SCAN predicts that Ba2YCu4O8 (space group Cmmm) has a spin magnetic moment of Cu of 0.54 μ_B.

DFT (r2SCAN) gives Cu3Ag (space group Cmcm) an unscreened intraband plasma energy of 8.35 eV, a smallest eigenvalue of the unscreened plasma frequency tensor of 8.04 eV, a plasmonic quality factor −ε1/ε2 at 633 nm of 1.7, a fraction of incident sunlight absorbed by an opaque specimen of 18 %, a luminous transmittance T_lum for a 10 nm thin film of 44 % and a width of the hyperbolic region of 0.00 eV.